r2SCAN+U+rVV10 run on perovskite HoVO3 finished: conventional cell volume = 219.6 Å³, number of atoms in the cell = 20
r2SCAN+rVV10 run on LaS2Br2 in No. 12 finished: conventional cell volume (Z = 4) = 709.8 Å³
HSE06 run on Rb2AuRhF6 in Fm-3m finished: conventional cell volume = 691.8 Å³, number of atoms in the cell = 40
GGA-PBE run on wurtzite LiF in P63mc finished: conventional cell volume = 41.30 Å³, number of atoms in the cell = 4
r²SCAN run on Al4As2O9 in No. 55 finished: conventional cell volume = 337.8 Å³, number of formula units Z = 2, volume per atom = 11.26 Å³
r²SCAN run on RaRhF6 in No. 166 finished: conventional cell volume (hexagonal axes, 24 atoms) = 366.8 Å³, volume per atom = 15.28 Å³
PET-OMAD-S (machine-learned potential) run on ZrTiSi2 in No. 31 finished: conventional cell volume = 127.2 Å³, number of formula units Z = 2
r²SCAN run on MgIn8Sn2 in C2/m finished: conventional cell volume (22 atoms) = 626.6 Å³
r2SCAN+D3(BJ) run on ZrS2 in No. 186 finished: conventional cell volume = 137.8 Å³, number of formula units Z = 2, volume per atom = 22.97 Å³
r²SCAN run on Fr3KF4 in No. 65 finished: conventional cell volume (Z = 2) = 428.2 Å³
GGA-PBE run on NaO in No. 189 finished: conventional cell volume (12 atoms) = 153.9 Å³
HSE12s run on ZrSc3Co8Al4 in No. 221 (remark: doubtful) finished: conventional cell volume = 248.8 Å³, number of formula units Z = 1
LAK run on WC-type MoN finished: conventional cell volume = 20.79 Å³, number of formula units Z = 1
r²SCAN run on BaSrIrO4 in No. 63 finished: conventional cell volume (Z = 4) = 412.1 Å³, volume per atom = 14.72 Å³
HSE06 run on PbNiC2O6 in No. 166 finished: conventional cell volume (hexagonal axes) = 350.0 Å³, number of atoms in the cell = 30
PBE+U run on Li3Mn5Ag4O12 in No. 12 finished: conventional cell volume = 582.7 Å³, number of atoms in the cell = 48
r2SCAN+rVV10 run on Rb4Np3PuSe8 in No. 166 finished: conventional cell volume (hexagonal axes) = 1533 Å³, number of formula units Z = 3, volume per atom = 31.94 Å³
GGA-PBEsol run on Pd4Bi4Te3Se in No. 146 finished: conventional cell volume (hexagonal axes) = 861.1 Å³, number of atoms in the cell = 36
r2SCAN+U+rVV10 run on ilmenite-type ZnTiO3 finished: conventional cell volume (hexagonal axes, 30 atoms) = 307.5 Å³
PET-OMat-S (machine-learned potential) run on GaB3N2As2 in No. 38 finished: conventional cell volume (16 atoms) = 188.9 Å³
PET-OMATPES (a learned potential that was trained on r2SCAN), at its own relaxed structure and not DFT's run on L12 PtCu3 finished: conventional cell volume (4 atoms) = 49.92 Å³, volume per atom = 12.48 Å³
MACE-MPA-0 (machine-learned potential) run on InGa6As7 in No. 160 finished: conventional cell volume (hexagonal axes) = 1029 Å³, number of formula units Z = 3
r²SCAN run on YFe4B12 in No. 71 finished: conventional cell volume (34 atoms) = 368.2 Å³
EAM (force field) run on TiNi5 in No. 65 finished: conventional cell volume = 140.7 Å³, number of atoms in the cell = 12, volume per atom = 11.73 Å³
r2SCAN+U run on BiNiO4 in I41md finished: conventional cell volume = 281.8 Å³, number of atoms in the cell = 24
r²SCAN run on Mg2Zn2S3Te in No. 8 finished: conventional cell volume = 372.6 Å³, number of atoms in the cell = 16, volume per atom = 23.28 Å³
r2SCAN+rVV10 run on PdPt4Te8 in P-3m1 finished: conventional cell volume = 324.0 Å³, number of atoms in the cell = 13
GGA-PBEsol run on Co2Cu7 in No. 162 finished: conventional cell volume = 99.84 Å³, number of formula units Z = 1
GGA-PBE run on SrGa2 in No. 191 finished: conventional cell volume (3 atoms) = 78.63 Å³
r²SCAN run on NaSH in P21/m finished: conventional cell volume (Z = 2) = 101.8 Å³, volume per atom = 16.97 Å³
PET-OMat-S (machine-learned potential) run on Fe4Co2SnSi in No. 115 finished: conventional cell volume = 97.13 Å³, number of atoms in the cell = 8, volume per atom = 12.14 Å³
PET-MAD-S 1.6+D3(BJ) (machine-learned potential) run on FrAgSnCl5F in P1 (remark: doubtful: it relaxed to a cell whose proportions differ from the given one's by over 8%) finished: conventional cell volume (9 atoms) = 258.5 Å³